Computed values

UO<sub>2</sub>(C<sub>2</sub>O<sub>4</sub>)·3H<sub>2</sub>O (space group No. 14)
functional: r²SCAN+rVV10
46 component of the elastic stiffness tensor in Voigt notation: 1.9 GPa

Hf<sub>2</sub>ZrSi<sub>2</sub> (space group No. 127)
functional: r2SCAN
11 component of the elastic stiffness tensor in Voigt notation: 305 GPa
12 component of the elastic stiffness tensor in Voigt notation: 59.0 GPa
13 component of the elastic stiffness tensor in Voigt notation: 96.0 GPa
33 component of the elastic stiffness tensor in Voigt notation: 200 GPa
44 component of the elastic stiffness tensor in Voigt notation: 117 GPa
66 component of the elastic stiffness tensor in Voigt notation: 93.2 GPa

ZrTaCu (space group No. 129)
functional: r2SCAN
11 component of the elastic stiffness tensor in Voigt notation: 196 GPa
12 component of the elastic stiffness tensor in Voigt notation: 106 GPa
13 component of the elastic stiffness tensor in Voigt notation: 119 GPa
33 component of the elastic stiffness tensor in Voigt notation: 213 GPa
44 component of the elastic stiffness tensor in Voigt notation: 59.6 GPa
66 component of the elastic stiffness tensor in Voigt notation: 64.4 GPa

YNi<sub>2</sub>In (space group No. 51)
functional: r2SCAN
44 component of the elastic stiffness tensor in Voigt notation: 55.1 GPa
55 component of the elastic stiffness tensor in Voigt notation: 23.0 GPa
66 component of the elastic stiffness tensor in Voigt notation: 77.3 GPa

Ta<sub>3</sub>Ru<sub>2</sub> (space group No. 123)
functional: r2SCAN
11 component of the elastic stiffness tensor in Voigt notation: 293 GPa
12 component of the elastic stiffness tensor in Voigt notation: 270 GPa
13 component of the elastic stiffness tensor in Voigt notation: 195 GPa
33 component of the elastic stiffness tensor in Voigt notation: 356 GPa
44 component of the elastic stiffness tensor in Voigt notation: 89.9 GPa
66 component of the elastic stiffness tensor in Voigt notation: 86.0 GPa

Co<sub>5</sub>O<sub>8</sub> (space group No. 5)
functional: r²SCAN+U
44 component of the elastic stiffness tensor in Voigt notation: 91.4 GPa
55 component of the elastic stiffness tensor in Voigt notation: 88.3 GPa
66 component of the elastic stiffness tensor in Voigt notation: 88.6 GPa
15 component of the elastic stiffness tensor in Voigt notation: 0.3 GPa
25 component of the elastic stiffness tensor in Voigt notation: -3.4 GPa
35 component of the elastic stiffness tensor in Voigt notation: 0.0 GPa

Ni6OF11 (space group P1)
functional: r²SCAN+U
45 component of the elastic stiffness tensor in Voigt notation: -1.3 GPa
46 component of the elastic stiffness tensor in Voigt notation: -1.4 GPa
56 component of the elastic stiffness tensor in Voigt notation: 26.0 GPa

La<sub>4</sub>Ni<sub>2</sub>In<sub>3</sub> (space group No. 10)
functional: r2SCAN
46 component of the elastic stiffness tensor in Voigt notation: -1.9 GPa

CaY<sub>3</sub>Ga<sub>2</sub> (space group No. 26)
functional: r2SCAN
11 component of the elastic stiffness tensor in Voigt notation: 100 GPa
12 component of the elastic stiffness tensor in Voigt notation: 43.7 GPa
13 component of the elastic stiffness tensor in Voigt notation: 33.8 GPa
22 component of the elastic stiffness tensor in Voigt notation: 84.0 GPa
23 component of the elastic stiffness tensor in Voigt notation: 33.9 GPa
33 component of the elastic stiffness tensor in Voigt notation: 60.0 GPa

Y<sub>4</sub>BiSe<sub>3</sub> (space group No. 65)
functional: r²SCAN+rVV10
11 component of the elastic stiffness tensor in Voigt notation: 132 GPa
12 component of the elastic stiffness tensor in Voigt notation: 21.7 GPa
13 component of the elastic stiffness tensor in Voigt notation: 81.3 GPa
22 component of the elastic stiffness tensor in Voigt notation: 195 GPa
23 component of the elastic stiffness tensor in Voigt notation: 20.8 GPa
33 component of the elastic stiffness tensor in Voigt notation: 130 GPa

ScPd<sub>5</sub>Si (space group No. 123)
functional: r2SCAN
11 component of the elastic stiffness tensor in Voigt notation: 242 GPa
12 component of the elastic stiffness tensor in Voigt notation: 152 GPa
13 component of the elastic stiffness tensor in Voigt notation: 120 GPa
33 component of the elastic stiffness tensor in Voigt notation: 259 GPa
44 component of the elastic stiffness tensor in Voigt notation: 68.8 GPa
66 component of the elastic stiffness tensor in Voigt notation: 106 GPa

MgGa2SnN4 (space group I-42m)
functional: r2SCAN
11 component of the elastic stiffness tensor in Voigt notation: 221 GPa
12 component of the elastic stiffness tensor in Voigt notation: 132 GPa
13 component of the elastic stiffness tensor in Voigt notation: 132 GPa
33 component of the elastic stiffness tensor in Voigt notation: 235 GPa
44 component of the elastic stiffness tensor in Voigt notation: 123 GPa
66 component of the elastic stiffness tensor in Voigt notation: 127 GPa

Ca<sub>5</sub>Si<sub>2</sub>N<sub>6</sub> (space group No. 15)
functional: r2SCAN
44 component of the elastic stiffness tensor in Voigt notation: 57.2 GPa
55 component of the elastic stiffness tensor in Voigt notation: 62.9 GPa
66 component of the elastic stiffness tensor in Voigt notation: 59.2 GPa
15 component of the elastic stiffness tensor in Voigt notation: -7.7 GPa
25 component of the elastic stiffness tensor in Voigt notation: 0.5 GPa
35 component of the elastic stiffness tensor in Voigt notation: -28.3 GPa

NASICON-type CuTi<sub>2</sub>(PO<sub>4</sub>)<sub>3</sub>
functional: r2SCAN
11 component of the elastic stiffness tensor in Voigt notation: 243 GPa
12 component of the elastic stiffness tensor in Voigt notation: 108 GPa
13 component of the elastic stiffness tensor in Voigt notation: 83.9 GPa
33 component of the elastic stiffness tensor in Voigt notation: 167 GPa
44 component of the elastic stiffness tensor in Voigt notation: 41.1 GPa
14 component of the elastic stiffness tensor in Voigt notation: -12.1 GPa

Hf<sub>2</sub>GaC (space group No. 194)
functional: r2SCAN
11 component of the elastic stiffness tensor in Voigt notation: 315 GPa
12 component of the elastic stiffness tensor in Voigt notation: 74.3 GPa
13 component of the elastic stiffness tensor in Voigt notation: 76.8 GPa
33 component of the elastic stiffness tensor in Voigt notation: 269 GPa
44 component of the elastic stiffness tensor in Voigt notation: 104 GPa

Sr<sub>4</sub>Zn<sub>2</sub>AlSi<sub>5</sub> (space group No. 187)
functional: r2SCAN
11 component of the elastic stiffness tensor in Voigt notation: 117 GPa
12 component of the elastic stiffness tensor in Voigt notation: 47.4 GPa
13 component of the elastic stiffness tensor in Voigt notation: 18.4 GPa
33 component of the elastic stiffness tensor in Voigt notation: 95.7 GPa
44 component of the elastic stiffness tensor in Voigt notation: 36.8 GPa

CuSeS (space group No. 31)
functional: r2SCAN
44 component of the elastic stiffness tensor in Voigt notation: 51.1 GPa
55 component of the elastic stiffness tensor in Voigt notation: 22.0 GPa
66 component of the elastic stiffness tensor in Voigt notation: 32.5 GPa

AgAsO3 (space group R-3)
functional: r2SCAN
11 component of the elastic stiffness tensor in Voigt notation: 258 GPa
12 component of the elastic stiffness tensor in Voigt notation: 113 GPa
13 component of the elastic stiffness tensor in Voigt notation: 66.4 GPa
33 component of the elastic stiffness tensor in Voigt notation: 179 GPa
44 component of the elastic stiffness tensor in Voigt notation: 8.6 GPa
14 component of the elastic stiffness tensor in Voigt notation: 8.7 GPa

C2H2BNF4 (space group P21)
functional: r²SCAN+rVV10
remark: elastically unstable
46 component of the elastic stiffness tensor in Voigt notation: -0.7 GPa

La3Cu2In3 (space group C2/m)
functional: r2SCAN
11 component of the elastic stiffness tensor in Voigt notation: 85.5 GPa
12 component of the elastic stiffness tensor in Voigt notation: 55.8 GPa
13 component of the elastic stiffness tensor in Voigt notation: 21.5 GPa
22 component of the elastic stiffness tensor in Voigt notation: 96.2 GPa
23 component of the elastic stiffness tensor in Voigt notation: 52.1 GPa
33 component of the elastic stiffness tensor in Voigt notation: 77.9 GPa

CoPt3Te8 (space group C2/m)
functional: r²SCAN+rVV10
46 component of the elastic stiffness tensor in Voigt notation: -15.8 GPa

NiCr<sub>2</sub>Ti<sub>3</sub>(PO<sub>4</sub>)<sub>6</sub> (space group No. 1)
functional: r²SCAN+U
44 component of the elastic stiffness tensor in Voigt notation: 62.8 GPa
55 component of the elastic stiffness tensor in Voigt notation: 58.3 GPa
66 component of the elastic stiffness tensor in Voigt notation: 58.3 GPa
14 component of the elastic stiffness tensor in Voigt notation: -1.3 GPa
15 component of the elastic stiffness tensor in Voigt notation: 11.6 GPa
16 component of the elastic stiffness tensor in Voigt notation: -4.3 GPa

Ba<sub>2</sub>SrAg<sub>2</sub> (space group No. 127)
functional: r2SCAN
11 component of the elastic stiffness tensor in Voigt notation: 29.7 GPa
12 component of the elastic stiffness tensor in Voigt notation: 14.5 GPa
13 component of the elastic stiffness tensor in Voigt notation: 16.8 GPa
33 component of the elastic stiffness tensor in Voigt notation: 31.6 GPa
44 component of the elastic stiffness tensor in Voigt notation: 13.7 GPa
66 component of the elastic stiffness tensor in Voigt notation: 10.3 GPa

Mg4Pt2In3 (space group C2/m)
functional: r2SCAN
11 component of the elastic stiffness tensor in Voigt notation: 112 GPa
12 component of the elastic stiffness tensor in Voigt notation: 56.6 GPa
13 component of the elastic stiffness tensor in Voigt notation: 34.9 GPa
22 component of the elastic stiffness tensor in Voigt notation: 147 GPa
23 component of the elastic stiffness tensor in Voigt notation: 61.8 GPa
33 component of the elastic stiffness tensor in Voigt notation: 113 GPa